Compound	Space group	Case	lab value	Functional	Remark	Static dielectric constant
Ca$_3$O$_6$Se	R$\bar{3}$, rhombohedral	-	-	DFT-r2SCAN	-	9.5
GaInMgSe$_4$	I$\bar{4}$, tetragonal	-	-	r²SCAN and r²SCAN+rVV10	-	8.8
ordered ZnGe$_{0.5}$Si$_{0.5}$As$_2$	I$\bar{4}$, tetragonal	-	-	DFT-r2SCAN	-	13.8
InO$_4$Rb$_2$Tl	P2/m, monoclinic	+2% isotropic strain within the (010) plane	-	r²SCAN+D3(BJ)-ATM	-	12.7
scheelite-type barium tungstate	-	-	static permittivity 8 (ceramic, microwave frequency)	DFT-r2SCAN	-	8.7
B$_2$O$_5$SrZn	C2, monoclinic	-	-	r²SCAN+D4	-	7.8
Br$_2$I$_2$K$_2$Te	Fmmm, orthorhombic	-	-	DFT-PBEsol	-	9.7
Ba$_2$Bi$_2$Sr	Cmc2$_1$, orthorhombic	-	-	r²SCAN and r²SCAN+rVV10	-	16.8
AsBa$_3$Br$_3$	Pm$\bar{3}$m, cubic	-	-	r²SCAN+D3(BJ)	doubtful	11.4
4H-ZnS	P63mc	+2.25% shear strain between [1-100] and [11-20]	unstrained ZnS (sphalerite, F-43m): static permittivity 8.3 (at 10^12 Hz)	DFT-r2SCAN	-	8.5
SiO2	P61	-	SiO2 (amorphous, fused quartz): static permittivity 3.9 (at 1 MHz)	DFT-r2SCAN	-	3.9
YZnSbO	P4/nmm	-	-	DFT-r2SCAN	-	26.7
ordered KLiSe$_{0.25}$S$_{0.25}$Te$_{0.5}$	I4mm, tetragonal	-	-	DFT-PBEsol	-	9.1
Mg4SSe2Te	Ama2	-	-	N12	-	7.6
Zr3SnO8	P-1	-	-	DFT-r2SCAN	-	20.4
AgF$_6$MgRu	P$\bar{3}$1c, trigonal	-	-	r²SCAN and HSE06	-	5.2
As$_3$GaO$_9$	Cc, monoclinic	-	-	DFT-r2SCAN	-	7.3
F$_{16}$Sn$_6$Ti	C2/c, monoclinic	-	-	r²SCAN and r²SCAN+rVV10	-	22.2
BiO$_6$SbSr	P312, trigonal	-	-	DFT-PBEsol	-	10.4
InVO$_4$ (indium vanadate)	I4$_1$/amd, tetragonal	-	-	r²SCAN+D3(BJ)-ATM	-	19.6
O$_3$PbRb$_2$	Cmc2$_1$, orthorhombic	-	-	DFT-r2SCAN	-	9.5
ferroelectric lithium niobate	-	-	static permittivity 28 (single crystal, along polar axis)	DFT-PBEsol	-	38.6
LuNiO$_3$ (lutetium nickelate)	P2$_1$/c, monoclinic	-	-	r²SCAN+U and PBEsol+U	-	28.8
AcAgOSe	P4/nmm, tetragonal	-	-	DFT-PBEsol	doubtful	19.8
γ-Ba$_4$O$_9$Ta$_2$	P6$_3$/m, hexagonal	+2.4% [1$\bar{1}$00] uniaxial strain	-	DFT-PBEsol	-	18.8
AgH$_6$LiNaRh	F$\bar{4}$3m, cubic	-	-	DFT-r2SCAN	-	13.6
AlInMgSe$_4$	Imma, orthorhombic	-	-	DFT-PBEsol	doubtful	13.2
LuTeH	P-6m2	-	-	DFT-PBEsol	-	16.8
AlHfO$_6$Ta	P4$_2$nm, tetragonal	fixed ScHfTaO$_6$ cell	-	DFT-PBEsol	-	47.5
AuLa$_3$S$_7$Si	P6$_3$, hexagonal	-	-	DFT-r2SCAN	-	15.2
CrF$_6$Rb$_2$	Fm$\bar{3}$m, cubic	-	-	r²SCAN+U and HSE06	-	5.2
AuO$_8$RbS$_2$	P$\bar{1}$, triclinic	-	-	DFT-r2SCAN	-	6.1